First-principles data

BaAg4O3 in Cmcm was studied in r2SCAN, where its magnetic moment equals 0.00 μB/formula unit. Within r²SCAN+rVV10, YNiIn2 in Cmcm is found to have a magnetic moment per formula unit of 0.00 μB. Within HSE06, the rubidium hydride RbH in Cmcm is found to have a total spin moment per formula unit of 0.00 μB. Within r2SCAN, AlSiF7 in Imma is found to have a magnetic moment of 0.00 μB per formula unit. the Y-Fe-Ni compound YFeNi4 in P-6m2 was studied in r2SCAN, where its magnetic moment equals 4.26 μB per formula unit. the La-Co-Al compound La2CoAl6 in Fm-3m was studied in PBE, where its net magnetic moment equals 0.00 μB/formula unit. the Cs-Pd-Tl-Pb compound CsPd3TlPb4 in P6/mmm was studied in r2SCAN, where its magnetic moment per formula unit equals 0.00 μB. Ti2Na2Sb2O in I4/mmm was studied in PBE, where its magnetic moment per formula unit equals 0.36 μB.